{"formula": "Ti2PdAu", "sg": "P4/mmm, no. 123", "xc": "DFT (r2SCAN)", "unscreened free-electron (Drude) plasma energy [eV]": 5.02, "minimum Drude plasma frequency over polarization directions [eV]": 4.92, "lowest plasmon frequency [eV]": 11.92, "quasi-static Q_LSPR (−ε1/ε2) at 633 nm": 0.23, "solar absorptance at zero transmittance [%]": 39, "T_lum (film thickness 10 nm) [%]": 30}
{"formula": "Bi2Se", "sg": "P-3m1, no. 164", "xc": "r2SCAN+rVV10", "unscreened free-electron (Drude) plasma energy [eV]": 3.08, "minimum Drude plasma frequency over polarization directions [eV]": 2.39, "lowest plasmon frequency [eV]": 15.41, "solar absorptance at zero transmittance [%]": 42, "T_lum (film thickness 10 nm) [%]": 7, "bandwidth of hyperbolic dispersion [eV]": 0.00}